Simulation summary

Within r2SCAN+rVV10 with HSE06 band edges, a Fe atom occupying a Bi lattice site (Fe_Bi) in BiPS4 (Ibca) (8e (0, 0.25, 0.11), under optimal growth conditions for forming this defect) (remark: further charges may be stable) is found to have a formation energy for EF in the middle of the band gap of 1.08 eV.
Ag3Pd4Mg (I4/mmm) was studied in r2SCAN, where its Pd 4d PDOS at EF (states/eV/Pd atom) equals 0.35 and its Ag 4d PDOS at EF (states/eV/Ag atom) equals 0.051.
Cs2NaTlF6 (Fm-3m) was studied in r2SCAN, where its me* equals 0.83 mₑ.
Within r2SCAN, PbCa2O4 (Pbam) is found to have a ΔEf of -2.36 eV atom⁻¹.